At the DFT-HSE06 level, distorted trirutile CrTa2O6 shows a computed E_g of 1.4 eV.
According to PBEsol+SOC, rock-salt YSe (space group Fm-3m) (+1.6% uniaxial strain along [001], other dimensions held) has a computed E_g of 0.0 eV. Experimentally, unstrained YSe (Fm-3m) has a band gap of 0 eV (a metal, no gap).
At the rVV10 level, Al6 As4 Ga1 Sb3 (space group R3m, rhombohedral) shows a computed E_g of 0.0 eV.
According to r2SCAN+U, double perovskite Ca2CoWO6 has a computed E_g of 2.9 eV.